First-principles data

Calculations on Ti₂NbSi₆ (titanium niobium silicide) [C222] with DFT-r2SCAN yield an unscreened free-carrier plasma energy ħω_p of 4.39 eV, a minimum unscreened plasma energy over polarizations of 3.97 eV, a lowest-energy plasmon of 19.69 eV, a solar-weighted absorptance of an optically thick sample of 48 %, a daylight transmittance of a 10 nm film of 23 % and a hyperbolic bandwidth of 0.00 eV.
Calculations on Er₂Au intermetallic [Pnma] with DFT-r2SCAN yield an unscreened free-carrier plasma energy ħω_p of 2.47 eV, a minimum unscreened plasma energy over polarizations of 2.26 eV, a lowest-energy plasmon of 13.67 eV, a Q_LSP (−ε′/ε″) at 633 nm of 0.03, a solar-weighted absorptance of an optically thick sample of 47 % and a daylight transmittance of a 10 nm film of 28 %.
Calculations on Sr₂Bi₃ intermetallic [Immm] with r²SCAN+rVV10 yield an unscreened free-carrier plasma energy ħω_p of 4.44 eV, a minimum unscreened plasma energy over polarizations of 1.22 eV, a lowest-energy plasmon of 10.83 eV, a solar-weighted absorptance of an optically thick sample of 50 %, a daylight transmittance of a 10 nm film of 30 % and a hyperbolic bandwidth of 0.67 eV.
With DFT-r2SCAN, we obtain for Y₂IrSi₂ (yttrium iridium silicide) [P4/mbm] an unscreened free-carrier plasma energy ħω_p of 3.18 eV, a minimum unscreened plasma energy over polarizations of 3.13 eV, a lowest-energy plasmon of 17.11 eV, a solar-weighted absorptance of an optically thick sample of 55 %, a daylight transmittance of a 10 nm film of 30 % and a hyperbolic bandwidth of 0.00 eV.